DFT results

Cu1.083Ag1.917PSe4 in Pmn21, random alloy
functional: r2SCAN
⟨dNN(Cu–Se)⟩: 2.43 angstrom
⟨dNN(Ag–Se)⟩: 2.67 angstrom

MgRh2 in P63/mmc, (10-10) surface, 4.4 Å film
functional: HSE12
mean density of states in a window of roughly ±0.2 eV centred on EF: 0.539 states/eV per atom

C15H10F3N5O2 in P-1
functional: r2SCAN+rVV10
effective electron mass at 16° to the b* axis: 2.5 m₀
me* at 15° from a: 4.7 m₀

BaSi₆ON₈ in Imm2, No. 44
functional: r2SCAN
E_f: -1.54 eV atom⁻¹

I4/mmm In(101) on Fm-3m K2S(111)
functional: r2SCAN+rVV10
remark: this method failed a lab check: work of separation
ideal work of separation (W_sep): 0.533 J m⁻²

ditellurium pentoxide in P2₁, No. 4, O vacancy (V_O), 2a (0.17, 0.58, 0.79)
functional: r2SCAN with HSE06 band edges
remark: further charges may be stable
unpaired-electron count n_unp at a net charge of +2: 0.00
unpaired-electron count n_unp at a net charge of 0: 0.00
unpaired-electron count n_unp at a net charge of -1: 1
unpaired-electron count n_unp at a net charge of -2: 0.00

LiSr₃AuO₆ in R3̄c, No. 167
functional: r2SCAN
me*: 4.40 m₀

Hf3ZrC4 in Pm-3m
functional: PBEsol
ρ: 11.34 g/cc
signed distance to the hull of all other phases (positive above): 3 meV atom⁻¹
DOS at the Fermi level: 0.14 per eV per atom

K₂U₂HfSe₆ in C2/m, No. 12
functional: r2SCAN+rVV10
avg. Bader vol. (K): 22.1 Å^3
avg. Bader vol. (U): 22.3 Å^3
avg. Bader vol. (Hf): 13.8 Å^3
avg. Bader vol. (Se): 37.9 Å^3

WFeNi₂ in I4̄m2, No. 119
functional: r2SCAN
imaginary part of the interband dielectric function at 3 eV: 31
imaginary part of the interband dielectric function at 5 eV: 11

trimanganese silicide in I4/mmm, No. 139
functional: r2SCAN
Si atomic magnetic moment μ(Si): -0.08 Bohr magnetons

NaAsS2 in P21/c
functional: r2SCAN
lattice constant a: 5.861 angstrom
cell parameter along the b axis: 11.562 angstrom
c-axis lattice parameter: 5.614 angstrom
β: 90.25 deg

Pt₂Ag₂Au₃ in C2/m, No. 12
functional: r2SCAN
free-carrier plasma energy without interband screening: 6.21 eV
minimum unscreened plasma energy over polarizations: 5.57 eV
lowest bulk plasmon energy: 22.05 eV
−ε1/ε2 at 633 nm: 0.51
opaque-surface solar absorptance α_sol: 32 %
daylight transmittance of a 10 nm film: 29 %

Mg₂MnWO₆ in R3, No. 146, start: HSE06
functional: spin-polarised G₀W₀@HSE06
E(lowest unoccupied d) − E_CBM (G₀W₀/HSE06): 0.00 eV

amorphous AsTeSe (atomic ratio As:Te:Se = 37:35:28)
functional: r2SCAN
remark: a learned potential made the glass
static relative permittivity εr: 19.557

Na₂TlVBr₆ in P1, No. 1
functional: r2SCAN+U+rVV10
μ_0M_s: 0.078 T

gallium oxyhydroxide in Pmn2₁, No. 31
functional: HSE06 with spin-orbit coupling where it matters
me*: 0.41 m₀

HgZnTe₂ in P4̄m2, No. 115
functional: HSE06+SOC
Sa (undoped, 600 K): -426 μV/K
Sa (undoped, 900 K): -288 μV/K
Seebeck coefficient Sc of the undoped material at 600 K: -426 μV/K
Seebeck coefficient Sc of the undoped material at 900 K: -276 μV/K

Fm-3m HfN(100) on Pnma TiSi(210)
functional: r2SCAN+rVV10
ideal work of separation (W_sep): 2.17 J m⁻²
minimum interfacial distance: 2.46 angstrom
contact potential across the interface: -2.27 eV

InNbS₂ in P6̄m2, No. 187
functional: r2SCAN
⟨ε2^inter⟩ (800–2500 nm): 18

MoTi in Pm-3m
functional: PET-OMat-S (machine-learned potential)
cell volume per atom: 15.8 Å³ per atom

double perovskite NaLa₂RuO₆
functional: r2SCAN
sodium electric field gradient (Vzz): -0.43 ×10²¹ V/m²
Na-site field-gradient asymmetry parameter: 0.98
Na quadrupolar coupling magnitude: 1.08 MHz
Na NQR frequency ν_NQR (highest line): 0.622 MHz
lanthanum electric field gradient (Vzz): -11.4 ×10²¹ V/m²
La-site field-gradient asymmetry parameter: 0.31

hexagonal MoS₂(0001)/tetragonal Bi₂OS₂(001) stack
functional: r2SCAN+rVV10
ideal work of separation (W_sep): 0.374 J m⁻²
minimum interfacial distance: 3.55 angstrom
interface dipole potential: 0.0890 eV

Y₆MnS₈ in Fm3̄m, No. 225
functional: r2SCAN
E_f: -2.19 eV atom⁻¹